Crystal, Space group, Theory, Energy separation between the two highest valence bands [eV]
Tl2SiS3, C2/m, r2SCAN+rVV10, 0.03
CsKLiBi, R3m, r2SCAN+rVV10, 0.00
Zr6AsCl15, Im-3m, r2SCAN meta-GGA, 0.00
C12H14Cl4N2O2U, P-1, r2SCAN+rVV10, 0.17